DFT results

| formula | space group | case | experiment | method | result |
|---|---|---|---|---|---|
| LuPb$_3$ | Pm-3m | - | - | r2SCAN | crystallographic density D$_x$ 11.77 g cm⁻³; ΔE vs. competing phases 42 meV per atom; E$_{coh}$ per atom 3.42 eV/atom; N(E$_F$) 0.62 per eV per atom |
| Bi$_2$Mn$_2$Se$_5$ | R-3m | - | - | r2SCAN | ΔH$_f$ -0.6 eV/atom |
| ordered In$_{0.5}$Ga$_{0.5}$N | R-3m | pressurized to 8 GPa | - | PBEsol | min. optical phonon freq. at Γ (imag. as negative) 140.6 cm⁻¹ |
| BiSbSe$_2$Te | P2/m | free-standing 2D crystal, 1-layer-thick film | bulk BiSbSe2Te (phase not stated): band gap = 0.3 eV (single crystal, approximate, bulk gap of topological insulator) | HSE06@PBE | calculated E$_g$ 1.4 eV |